Computed values

Compound	Space group	Theory	Absorption threshold for vertical transitions at α = 1 μm⁻¹ [eV]	Calculated E_onset − E_g [eV]	Absorption threshold for vertical transitions at α = 10 μm⁻¹ [eV]	Absorption coefficient at 589 nm from direct transitions [per μm]	Theoretical maximum power conversion efficiency of a 0.5 μm thick solar cell from direct absorption [%]
gadolinium vanadium oxide (Gd₅V₂O₁₂)	C2, No. 5	r²SCAN+U shifted to the HSE06 gap	2.93	0.19	3.01	0.00	2.9
potassium thallium bismuth chloride (KTl₂BiCl₆)	R3, No. 146	r²SCAN shifted to the HSE06 gap + SOC	3.72	0.01	3.82	0.00	0.5